Formula & Symmetry & Case & Method & Remark & Result \\
\hline
BaSmCuS3 & Cmcm & - & r2SCAN & - & electron effective mass along a 0.36 m0; electron effective mass along the b axis 0.85 m0; m$_{e}$* along c 0.94 m0 \\
SrPt$_{2}$Cd$_{4}$ & No. 136 & - & r2SCAN & - & number of 5d electrons per platinum atom in filled states 9.5; occupied Pt 5d band center relative to the Fermi level -2.77 eV; number of 4d electrons per cadmium atom in filled states 10; occupied Cd 4d band center relative to the Fermi level -9.12 eV \\
amorphous Ge$_{17}$Te$_{35}$Se$_{48}$ & - & - & r2SCAN+rVV10 & a learned potential made the glass; this method failed its lab check; its conductivities tend to be low & 100 K thermal conductivity by the Allen-Feldman (AF) method 0.120 W m-1 K-1; 150 K thermal conductivity by the Allen-Feldman (AF) method 0.124 W m-1 K-1; 200 K thermal conductivity by the Allen-Feldman (AF) method 0.126 W m-1 K-1; 250 K thermal conductivity by the Allen-Feldman (AF) method 0.127 W m-1 K-1; 400 K thermal conductivity by the Allen-Feldman (AF) method 0.128 W m-1 K-1; 500 K thermal conductivity by the Allen-Feldman (AF) method 0.129 W m-1 K-1 \\
IrO2F & Cc & - & r2SCAN & - & nearest-neighbour Ir–O distance 1.84 Å; nearest-neighbour Ir–F distance 2.05 Å \\
BaNi$_{3}$Au$_{2}$ & No. 191 & - & r2SCAN & - & maximum nickel nuclear quadrupole resonance (NQR) frequency 4.52 MHz \\
ScPt6Cu & P4/mmm & - & PET-OMat-S (machine-learned potential) & without LO-TO splitting & highest phonon wavenumber at q = 0 (without LO–TO splitting) 234 cm⁻¹ \\
CaYCuSe$_{2}$S (011) surface & No. 63 & terminated by Cu over Se, from the bulk band edges & HSE06 & - & conduction band minimum below the vacuum level 4.22 eV \\
AgBiSnSe4 & Imma & - & r2SCAN+rVV10 & - & elastic constant C$_{11}$ 79.3 GPa; elastic constant C$_{12}$ 38.9 GPa; elastic constant C$_{13}$ 49.4 GPa; elastic constant C$_{22}$ 78.7 GPa; elastic constant C$_{23}$ 52.1 GPa; elastic constant C$_{33}$ 61.9 GPa \\
CsBrO$_{4}$ (caesium perbromate) & No. 141 & - & r2SCAN & - & crystallographic density D$_{x}$ 3.78 g/cm^3 \\
Co$_{2}$Ag & No. 139 & - & PET-OMat-S (machine-learned potential) & - & B$_{0}$ 130 GPa \\
Ag$_{3}$Cu$_{4}$ (11-20) surface & No. 166 & 5.5 Å film & PBEsol & doubtful: the k-mesh, or the interpolation on it, may be too coarse & vacuum work function 4.39 eV \\
ZrTa$_{2}$NbB$_{4}$ & No. 25 & - & r2SCAN & - & B$_{0}$ 256 GPa \\
LaAs$_{2}$P$_{3}$ & No. 11 & at 300 K & r2SCAN & - & lattice thermal conductivity κ$_{L}$ in the a direction 1.5 W m-1 K-1; lattice thermal conductivity along the b axis 3.2 W m-1 K-1; lattice thermal conductivity along the c axis 3.0 W m-1 K-1 \\
PbPdO$_{2}$ (lead palladium oxide) & No. 139 & - & r2SCAN & - & E$_{form}$ -0.89 eV/atom \\
BaIrSbO$_{6}$ & No. 149 & - & r2SCAN and HSE06 & signs depend on the cell's orientation & piezoelectric matrix element d$_{14}$ (strain-charge form) 2.8 pC/N; piezoelectric matrix element d$_{22}$ (strain-charge form) -2.1 pC/N \\
Au2AgIn & Pmmn & - & r2SCAN & - & reflectance at a wavelength of 450 nm 70 %; reflectance at a wavelength of 550 nm 69 %; reflectance at a wavelength of 633 nm 71 %; reflectance at a wavelength of 650 nm 73 % \\